Within rev-vdW-DF2, rhombohedral Ga$_2$Se$_2$Te [R3m, no. 160] is found to have a conventional cell volume (hexagonal axes, Z = 3) of 356.2 Å³. hexagonal TiTaC$_2$ [P6$_3$mc, no. 186] was studied in GGA-PBEsol, where its unit cell volume (Z = 2) equals 95.91 Å³. monoclinic ordered ZrS$_{1.5}$Se$_{0.5}$ [C2/m, no. 12] was studied in rVV10, where its unit cell volume equals 587.2 Å³ and its number of atoms in the cell equals 24. Within r²SCAN, triclinic Sn$_4$Si [P$\bar{1}$, no. 2] is found to have a unit cell volume of 317.1 Å³ and a number of formula units Z of 2. monoclinic TiIr$_2$PtSi$_4$ [Pm, no. 6] was studied in GGA-PBEsol, where its conventional cell volume equals 118.8 Å³ and its number of formula units Z equals 1. Within r2SCAN+D4, CdAlSbSe [R3m] is found to have a volume of the conventional unit cell (hexagonal axes, Z = 3) of 344.2 Å³ and a volume per atom of 28.68 Å³. Within PET-MAD-S 1.6 (machine-learned potential), orthorhombic MgAg$_2$GeSe$_4$ [Ama2, no. 40] is found to have a conventional cell volume (32 atoms) of 828.9 Å³. Within r²SCAN, tetragonal Sc$_2$GaN$_3$ [I4/mmm, no. 139] is found to have a conventional cell volume of 130.8 Å³ and a number of formula units Z of 2. rhombohedral In$_5$Al$_2$As$_5$P$_2$ [R3m, no. 160] was studied in PET-MAD-S 1.6 (machine-learned potential), where its volume of the unit cell (hexagonal axes) equals 1093 Å³ and its number of formula units Z equals 3. Within HSEsol, Mg4Cd11ZnTe16 [I-42m] is found to have a unit cell volume (64 atoms) of 2142 Å³ and a volume per atom of 33.47 Å³. Within rev-vdW-DF2, cubic krypton (Kr) [Im$\bar{3}$m, no. 229] is found to have a volume of the unit cell of 93.04 Å³ and a number of atoms in the cell of 2. rhombohedral Fe$_3$NiSi$_4$ [R3, no. 146] was studied in LDA, where its unit cell volume (hexagonal axes, Z = 3) equals 252.3 Å³.